* Li₂PdF₃Cl (space group Amm2, #38): r2SCAN+D3(BJ)-ATM conventional cell volume 193.3 Å³, number of formula units Z 2
* Ga₄AlN₄As (space group Imm2, #44): rMS-RPBEl conventional cell volume (20 atoms) 265.1 Å³
* Ti₃N₄ (trititanium tetranitride) (space group Pm3̄m, #221): r2SCAN conventional cell volume 70.98 Å³, number of formula units Z 1
* Co2Au2Se5 (space group C2/m): r2SCAN+rVV10 conventional cell volume (Z = 4) 674.6 Å³
* orthorhombic perovskite SrTcO₃ (space group Pnma, #62): HSE06 conventional cell volume 245.4 Å³, number of atoms in the cell 20
* yttrium palladium arsenide YPdAs (space group Pnma, #62): r2SCAN conventional cell volume (12 atoms) 230.8 Å³
* Ru (space group Cmcm): TM conventional cell volume 54.08 Å³, number of atoms in the cell 4
* strontium hafnium molybdenum oxide SrHfMoO₆ (space group F4̄3m, #216): PBEsol conventional cell volume (Z = 4) 498.6 Å³, volume per atom 13.85 Å³
* iridarsenite (iridium diarsenide): r2SCAN conventional cell volume 211.7 Å³, number of formula units Z 4, volume per atom 17.64 Å³
* Ca3In2Sn3 (space group Cmcm): r2SCAN conventional cell volume (Z = 4) 916.8 Å³
* yttrium platinum silicide YPtSi (space group P6̄m2, #187): r2SCAN conventional cell volume 59.85 Å³, number of formula units Z 1
* NbW3S3Se4Te (space group Cm): rev-vdW-DF2 conventional cell volume 492.7 Å³, number of formula units Z 2
* rubidium lithium manganese bromide RbLiMnBr₄ (space group P2₁/m, #11): r2SCAN+U+rVV10 conventional cell volume (Z = 2) 425.3 Å³, volume per atom 30.38 Å³
* rhombohedral tetraaluminium tricarbide: PBE conventional cell volume (hexagonal axes, 21 atoms) 244.9 Å³, volume per atom 11.66 Å³
* barium strontium calcium antimonide Ba₃SrCa₄Sb₄ (space group Amm2, #38): HSE06 conventional cell volume 892.8 Å³, number of formula units Z 2, volume per atom 37.20 Å³
* ordered Sc₀.₂₅Al₀.₇₅N (space group Amm2, #38): PET-OMAD-S (machine-learned potential) conventional cell volume 182.6 Å³, number of atoms in the cell 16, volume per atom 11.41 Å³
* aluminum titanium carbide AlTiC₂ (space group R3̄m, #166): PBE conventional cell volume (hexagonal axes, Z = 3) 120.3 Å³
* zirconium silicide Zr₃Si (space group Pm3̄n, #223): r2SCAN conventional cell volume (8 atoms) 160.7 Å³
* potassium lithium vanadium fluoride KLiVF₆ (space group F4̄3m, #216): PET-OMat-S (machine-learned potential) conventional cell volume (Z = 4) 509.5 Å³, volume per atom 14.15 Å³
* yttrium scandium indium nitride YScIn₂N₄ (space group P4mm, #99): PET-OMat-S (machine-learned potential) conventional cell volume 105.2 Å³, number of formula units Z 1, volume per atom 13.15 Å³
* TaNSe (space group P4/nmm, #129): PET-OMat-S (machine-learned potential) conventional cell volume 85.00 Å³, number of formula units Z 2
* ZrSn2N4 (space group R3m): PBEsol conventional cell volume (hexagonal axes, Z = 6) 560.2 Å³
* Al₃AsSb₂ (space group P3m1, #156): PET-MAD-S 1.6+D3(BJ) (machine-learned potential) conventional cell volume 161.1 Å³, number of formula units Z 1, volume per atom 26.85 Å³
* scandium zirconium manganese silicide ScZrMn₂Si₂ (space group P2₁/c, #14): r2SCAN conventional cell volume (24 atoms) 392.6 Å³